At the r2SCAN level, Sn<sub>2</sub>Mg<sub>4</sub>Ca [R-3m] shows a unit cell volume (hexagonal axes) of 518.3 Å³, a number of atoms in the cell of 21 and a volume per atom of 24.68 Å³.
According to r2SCAN+rVV10, Rb<sub>4</sub>CsI<sub>5</sub> [R-3m] has a unit cell volume (hexagonal axes) of 1504 Å³ and a number of formula units Z of 3.
At the r2SCAN level, La2CoNiSe6 [R-3] shows a unit cell volume (hexagonal axes) of 646.8 Å³, a number of formula units Z of 3 and a volume per atom of 21.56 Å³.
According to PET-OMAD-S (machine-learned potential), Pb<sub>2</sub>SSe [R-3m] has a unit cell volume (hexagonal axes) of 324.6 Å³ and a number of formula units Z of 3.